Calculated properties

cubic K4MnU3S12 [Im-3m, No. 229] by r²SCAN+rVV10 => hull distance 83 meV per atom, cohesive energy 4.48 eV atom⁻¹, calculated density 4.19 g/cc, formation energy E_f calculated with spin–orbit coupling (SOC) -1.395 eV atom⁻¹
orthorhombic Cs2GeClBr3 [Immm, No. 71] by PBEsol => heat of formation -1.49 eV atom⁻¹
monoclinic SrMoO4 [P21/c, No. 14], lanthanum dopant on a strontium site (La_Sr) by r²SCAN with HSE06 band edges (remark: further charges may be stable) => emission bandwidth at 300 K for hole capture by a center of charge 0 0.73 eV
Ca8As5I [I-4] by r²SCAN+rVV10 => E(VB) − E(VB−1) 0.00 eV
half-Heusler TiCoSb by rSCAN => volume per atom 16.7 Å^3/atom
cubic Cu2O (311) surface [Pn-3m, No. 224], 5.1 Å film by PBEsol => surface energy per unit area 0.69 J/m2
triclinic BaMgZn2F8 [P-1, No. 2], hole-type charge carriers by r²SCAN+SOC => S at carrier concentration 1e+18 cm⁻³ and T = 300 K 739 uV/K, S at carrier concentration 1e+19 cm⁻³ and T = 300 K 541 uV/K, S at carrier concentration 1e+20 cm⁻³ and T = 300 K 346 uV/K, S at carrier concentration 1e+21 cm⁻³ and T = 300 K 169 uV/K
orthorhombic K2OsCOBr5 (011) surface [Pnma, No. 62], O-terminated, with KBr beneath, from the bulk band edges by r²SCAN+rVV10 => CBM depth below vacuum 5.09 eV